Calculated properties

Compound & Space group & Case & Functional & a-axis κph within one 100 nm crystallite [W m-1 K-1] & b-axis κph within one 100 nm crystallite [W m-1 K-1] & κL along c in a single 100 nm grain [W m-1 K-1] \\
\hline
Ga2Te3 & Cc & at 300 K & r²SCAN+rVV10 & 2.1 & 1.5 & 2.3 \\